First-principles data

At the r2SCAN level, NbAs [Cmcm] shows an optical absorption per unit volume of a small spherical particle in water between 400 and 700 nm of 12 μm²/μm³ and an optical absorption per unit volume of a small spherical particle in water between 700 and 1350 nm of 4.8 μm²/μm³. According to r2SCAN, Pt2MnGa [P4/mmm] has an optical absorption per unit volume of a small spherical particle in water between 400 and 700 nm of 14 μm²/μm³ and an optical absorption per unit volume of a small spherical particle in water between 700 and 1350 nm of 4.8 μm²/μm³. At the r2SCAN+rVV10 level, Sr3InO [C2/m] shows an optical absorption per unit volume of a small spherical particle in water between 400 and 700 nm of 44 μm²/μm³ and an optical absorption per unit volume of a small spherical particle in water between 700 and 1350 nm of 13 μm²/μm³. According to r2SCAN, Li2Mg2Rh2InGa [P-4m2] has an optical absorption per unit volume of a small spherical particle in water between 400 and 700 nm of 31 μm²/μm³ and an optical absorption per unit volume of a small spherical particle in water between 700 and 1350 nm of 4.3 μm²/μm³. According to r2SCAN, Sc4AlGeN2 [P-6m2] has an optical absorption per unit volume of a small spherical particle in water between 400 and 700 nm of 21 μm²/μm³ and an optical absorption per unit volume of a small spherical particle in water between 700 and 1350 nm of 5.2 μm²/μm³. At the r2SCAN level, Zr2GaN [R3m] shows an optical absorption per unit volume of a small spherical particle in water between 400 and 700 nm of 14 μm²/μm³ and an optical absorption per unit volume of a small spherical particle in water between 700 and 1350 nm of 5.3 μm²/μm³. At the r2SCAN level, LaScSi [I4/mmm] shows an optical absorption per unit volume of a small spherical particle in water between 400 and 700 nm of 17 μm²/μm³ and an optical absorption per unit volume of a small spherical particle in water between 700 and 1350 nm of 4.6 μm²/μm³. According to r2SCAN+rVV10, BaPtAs2 [Cm] has an optical absorption per unit volume of a small spherical particle in water between 400 and 700 nm of 12 μm²/μm³ and an optical absorption per unit volume of a small spherical particle in water between 700 and 1350 nm of 2.6 μm²/μm³. At the r2SCAN+rVV10 level, BaPtSb [I41md] shows an optical absorption per unit volume of a small spherical particle in water between 400 and 700 nm of 21 μm²/μm³ and an optical absorption per unit volume of a small spherical particle in water between 700 and 1350 nm of 8.5 μm²/μm³. According to r2SCAN+rVV10, BaPd2Bi [Pmmn] has an optical absorption per unit volume of a small spherical particle in water between 400 and 700 nm of 21 μm²/μm³ and an optical absorption per unit volume of a small spherical particle in water between 700 and 1350 nm of 7.7 μm²/μm³. At the r2SCAN level, Hf2CuGa3 [Cm] shows an optical absorption per unit volume of a small spherical particle in water between 400 and 700 nm of 12 μm²/μm³ and an optical absorption per unit volume of a small spherical particle in water between 700 and 1350 nm of 5.7 μm²/μm³. According to r2SCAN, ZnIn4 [I4/m] has an optical absorption per unit volume of a small spherical particle in water between 400 and 700 nm of 2.9 μm²/μm³ and an optical absorption per unit volume of a small spherical particle in water between 700 and 1350 nm of 0.94 μm²/μm³. According to r2SCAN, Ba3Ni4In4 [I-43m] has an optical absorption per unit volume of a small spherical particle in water between 400 and 700 nm of 23 μm²/μm³ and an optical absorption per unit volume of a small spherical particle in water between 700 and 1350 nm of 6.4 μm²/μm³. According to r2SCAN, Au4GaSn [Cmc21] has an optical absorption per unit volume of a small spherical particle in water between 400 and 700 nm of 14 μm²/μm³ and an optical absorption per unit volume of a small spherical particle in water between 700 and 1350 nm of 2.0 μm²/μm³. According to r2SCAN, Co2FeGa [P4/mmm] has an optical absorption per unit volume of a small spherical particle in water between 400 and 700 nm of 10 μm²/μm³ and an optical absorption per unit volume of a small spherical particle in water between 700 and 1350 nm of 4.2 μm²/μm³. At the r2SCAN level, Sc3CBi [Cmcm] shows an optical absorption per unit volume of a small spherical particle in water between 400 and 700 nm of 13 μm²/μm³ and an optical absorption per unit volume of a small spherical particle in water between 700 and 1350 nm of 7.2 μm²/μm³.